Calculated properties

Within r²SCAN, Sc11Ir4Al9 (Cmmm) is found to have an energy above the hull (EAH) of 53 meV per atom, a cohesive energy of 5.11 eV per atom, a DOS at the Fermi level of 0.44 per eV per atom, an unrenormalized Sommerfeld coefficient γ0 of 25.0 mJ/(mol K²), a density of 5.56 g/cm³ and a spin-orbit-corrected formation energy per atom of -0.724 eV per atom. Within r²SCAN, Mg6RhGa12 (R-3) is found to have an energy above the hull (EAH) of 113 meV per atom, a cohesive energy of 2.75 eV per atom, a DOS at the Fermi level of 0.31 per eV per atom, an unrenormalized Sommerfeld coefficient γ0 of 13.9 mJ/(mol K²) and a density of 5.28 g/cm³. Within r²SCAN, Ni12AlGe3 (P4/mmm) is found to have an energy above the hull (EAH) of 0.0 meV per atom, a cohesive energy of 4.73 eV per atom, a DOS at the Fermi level of 0.55 per eV per atom, an unrenormalized Sommerfeld coefficient γ0 of 20.8 mJ/(mol K²) and a density of 8.95 g/cm³. Rb2CuNi3F12 (R-3m) was studied in r2SCAN+U, where its energy above the hull (EAH) equals 1 meV per atom, its DOS at the Fermi level equals 0.03 per eV per atom, its unrenormalized Sommerfeld coefficient γ0 equals 1.3 mJ/(mol K²) and its density equals 4.13 g/cm³. Zr2CoAl3 (R-3m) was studied in r²SCAN, where its energy above the hull (EAH) equals 16 meV per atom, its cohesive energy equals 5.03 eV per atom, its DOS at the Fermi level equals 0.54 per eV per atom, its unrenormalized Sommerfeld coefficient γ0 equals 7.68 mJ/(mol K²) and its density equals 5.34 g/cm³. Sr2NiCu (R3m) was studied in r2SCAN+rVV10, where its energy above the hull (EAH) equals 23 meV per atom, its cohesive energy equals 3.24 eV per atom, its DOS at the Fermi level equals 0.78 per eV per atom, its unrenormalized Sommerfeld coefficient γ0 equals 7.32 mJ/(mol K²) and its density equals 4.20 g/cm³. V4CP2 (P-62m) was studied in r²SCAN, where its energy above the hull (EAH) equals 0.0 meV per atom, its cohesive energy equals 5.58 eV per atom, its DOS at the Fermi level equals 0.69 per eV per atom, its unrenormalized Sommerfeld coefficient γ0 equals 11.34 mJ/(mol K²) and its density equals 5.63 g/cm³. Within r²SCAN, Li2AgSn (F-43m) is found to have an energy above the hull (EAH) of 0.0 meV per atom, a cohesive energy of 2.69 eV per atom, a DOS at the Fermi level of 0.26 per eV per atom, an unrenormalized Sommerfeld coefficient γ0 of 2.44 mJ/(mol K²), a density of 5.70 g/cm³ and a spin-orbit-corrected formation energy per atom of -0.374 eV per atom. Within r2SCAN+rVV10, ordered HgSe0.8S0.2 (R3m) is found to have an energy above the hull (EAH) of 32 meV per atom, a cohesive energy of 1.98 eV per atom, a DOS at the Fermi level of 0.008 per eV per atom, an unrenormalized Sommerfeld coefficient γ0 of 0.038 mJ/(mol K²), a density of 7.93 g/cm³ and a spin-orbit-corrected formation energy per atom of -0.232 eV per atom. Within r²SCAN, Ti3TaRh4 (Pmma) is found to have an energy above the hull (EAH) of 61 meV per atom, a cohesive energy of 6.17 eV per atom, a DOS at the Fermi level of 0.81 per eV per atom, an unrenormalized Sommerfeld coefficient γ0 of 15.36 mJ/(mol K²), a density of 10.15 g/cm³ and a spin-orbit-corrected formation energy per atom of -0.702 eV per atom. Within r²SCAN, ScNiZnIn (F-43m) is found to have an energy above the hull (EAH) of 72 meV per atom, a cohesive energy of 3.52 eV per atom, a DOS at the Fermi level of 0.45 per eV per atom, an unrenormalized Sommerfeld coefficient γ0 of 4.24 mJ/(mol K²) and a density of 7.27 g/cm³. Sc2ZnGa2 (C2/m) was studied in r²SCAN, where its energy above the hull (EAH) equals 32 meV per atom, its cohesive energy equals 3.65 eV per atom, its DOS at the Fermi level equals 0.43 per eV per atom, its unrenormalized Sommerfeld coefficient γ0 equals 5.10 mJ/(mol K²) and its density equals 5.33 g/cm³.